Computed values

Crystal  Symmetry  Theory  Result
Sc3Ni7Si4  C2/m  r2SCAN  unscreened plasma energy of the conduction electrons 2.63 eV; minimum principal-axis bare plasma energy ħω_p,min 2.13 eV; lowest plasmon energy 17.73 eV; plasmonic figure of merit −ε′/ε″ at 633 nm 0.07; solar energy absorption of an opaque layer 43 %; VLT (10 nm film) 24 %
orthorhombic AgCa2Ge2Si  Fmmm  r2SCAN  unscreened plasma energy of the conduction electrons 1.99 eV; minimum principal-axis bare plasma energy ħω_p,min 1.57 eV; lowest plasmon energy 13.28 eV; solar energy absorption of an opaque layer 56 %; VLT (10 nm film) 21 %; hyperbolic bandwidth 0.00 eV
hexagonal CuLaGe  P-6m2  r2SCAN  unscreened plasma energy of the conduction electrons 2.43 eV; minimum principal-axis bare plasma energy ħω_p,min 1.76 eV; lowest plasmon energy 13.14 eV; solar energy absorption of an opaque layer 51 %; VLT (10 nm film) 33 %; hyperbolic bandwidth 0.00 eV
orthorhombic SnAl2Pt2RhY3  Amm2  r2SCAN  unscreened plasma energy of the conduction electrons 3.79 eV; minimum principal-axis bare plasma energy ħω_p,min 2.80 eV; lowest plasmon energy 15.10 eV; solar energy absorption of an opaque layer 46 %; VLT (10 nm film) 28 %; hyperbolic bandwidth 0.00 eV